cubic SiGe(110)/rhombohedral CaPdF6(01-12) junction by r2SCAN+rVV10 with HSE06 band edges → VBM of SiGe relative to CaPdF6 3.69 eV, CBM of SiGe relative to CaPdF6 0.266 eV
B1 CdO(100)/calcium ferrite-type SrIn2O4(001) junction by r2SCAN+rVV10 with HSE06 band edges → VBM of CdO relative to SrIn2O4 0.44 eV, CBM of CdO relative to SrIn2O4 -2.17 eV
rhombohedral TiNb3O6(10-11)/pyrochlore-type La2Zr2O7(110) junction by r2SCAN+rVV10 with HSE06 band edges → VBM of TiNb3O6 relative to La2Zr2O7 2.66 eV, CBM of TiNb3O6 relative to La2Zr2O7 -1.54 eV
cubic MgSe(100)/cubic GaAs(100) junction, coincidence cell 2 by r2SCAN+rVV10 with HSE06 band edges → VBM of MgSe relative to GaAs -1.32 eV, CBM of MgSe relative to GaAs -0.0875 eV
P-4m2 Si3Ge(112) [diamond structure (110)] on I-42d CuGaS2(110) by r2SCAN+rVV10 with HSE06 band edges (remark: not checked against measurements) → VBM of Si3Ge relative to CuGaS2 1.20 eV
tetragonal Cu2WS4(001)/cubic Cu3NbSe4(100) junction by r2SCAN+rVV10 with HSE06 band edges → VBM of Cu2WS4 relative to Cu3NbSe4 -1.14 eV, CBM of Cu2WS4 relative to Cu3NbSe4 -0.99 eV
tetragonal Li2CN2(101)/TiO2(100) [P42/mnm] junction, coincidence cell 2 by r2SCAN+rVV10 with HSE06 band edges → VBM of Li2CN2 relative to TiO2 1.52 eV, CBM of Li2CN2 relative to TiO2 3.07 eV
Fm-3m LiCl(100) on I41/a CaMoO4(001) by r2SCAN+rVV10 with HSE06 band edges → VBM of LiCl relative to CaMoO4 0.634 eV, CBM of LiCl relative to CaMoO4 3.71 eV
zinc-blende BN(100)/tetragonal SnF4(001) junction by r2SCAN+rVV10 with HSE06 band edges → VBM of BN relative to SnF4 2.60 eV, CBM of BN relative to SnF4 2.84 eV
R-3m SrCN2(11-20) on F-43m GaSb(110) by r2SCAN+rVV10 with HSE06 band edges → VBM of SrCN2 relative to GaSb -2.53 eV, CBM of SrCN2 relative to GaSb 1.27 eV
Pnma GdAlO3(100) on Fm-3m K2Se(110), fit 3 by r2SCAN+rVV10 with HSE06 band edges (remark: 4f levels left out) → VBM of GdAlO3 relative to K2Se -1.50 eV, CBM of GdAlO3 relative to K2Se 2.38 eV
Pa-3 SrN2O6(110) on F-43m YPtSb(110) by r2SCAN+rVV10 with HSE06 band edges → VBM of SrN2O6 relative to YPtSb -5.34 eV, CBM of SrN2O6 relative to YPtSb -0.200 eV
P21/c SrNb2O6(010) on F-43m GaP(110) by r2SCAN+rVV10 with HSE06 band edges → VBM of SrNb2O6 relative to GaP -3.04 eV, CBM of SrNb2O6 relative to GaP -0.743 eV
monoclinic Bi2Se3O10(100)/β-BiF3(101) junction by r2SCAN+rVV10 with HSE06 band edges → VBM of Bi2Se3O10 relative to BiF3 0.42 eV
orthorhombic Ba5Sb4(201)/cubic ErNiSb(110) junction by r2SCAN+rVV10 with HSE06 band edges (remark: 4f levels left out) → VBM of Ba5Sb4 relative to ErNiSb -0.46 eV, CBM of Ba5Sb4 relative to ErNiSb -0.15 eV
trigonal Cs2PtC2(11-20)/tetragonal RbAlF4(001) junction by r2SCAN+rVV10 with HSE06 band edges → VBM of Cs2PtC2 relative to RbAlF4 7.40 eV, CBM of Cs2PtC2 relative to RbAlF4 -0.75 eV
I41/amd In2S3(001) on Fd-3m Si(100) by r2SCAN+rVV10 with HSE06 band edges → VBM of In2S3 relative to Si -1.54 eV, CBM of In2S3 relative to Si -0.722 eV
R-3 CaSnO3(01-12) on F-43m GaP(110) by r2SCAN+rVV10 with HSE06 band edges → VBM of CaSnO3 relative to GaP -2.95 eV, CBM of CaSnO3 relative to GaP -0.36 eV
P-4m2 InGaP2(100) [zincblende (110)] on F-43m SiGe(110) by r2SCAN+rVV10 with HSE06 band edges (remark: not checked against measurements) → VBM of InGaP2 relative to SiGe -0.65 eV, CBM of InGaP2 relative to SiGe 0.13 eV
I-42d AgInS2(101) on P212121 BaSiO3(001) by r2SCAN+rVV10 with HSE06 band edges → VBM of AgInS2 relative to BaSiO3 2.37 eV, CBM of AgInS2 relative to BaSiO3 -2.64 eV
cubic KHgF3(110)/orthorhombic Zn2SnO4(100) [spinel (110)] junction by r2SCAN+rVV10 with HSE06 band edges → VBM of KHgF3 relative to Zn2SnO4 0.37 eV, CBM of KHgF3 relative to Zn2SnO4 -0.28 eV
rhombohedral RbLaSe2(10-11)/tetragonal InGaAs2(100) [zincblende (110)] junction by r2SCAN+rVV10 with HSE06 band edges → VBM of RbLaSe2 relative to InGaAs2 -1.11 eV, CBM of RbLaSe2 relative to InGaAs2 1.20 eV
orthorhombic GeSe(100)/cubic BaF2(111) junction by r2SCAN+rVV10 with HSE06 band edges → VBM of GeSe relative to BaF2 4.52 eV, CBM of GeSe relative to BaF2 -2.99 eV
Fm-3m CaS(100) on I4/mmm Rb2HgO2(001), fit 2 by r2SCAN+rVV10 with HSE06 band edges → VBM of CaS relative to Rb2HgO2 -0.300 eV, CBM of CaS relative to Rb2HgO2 -0.297 eV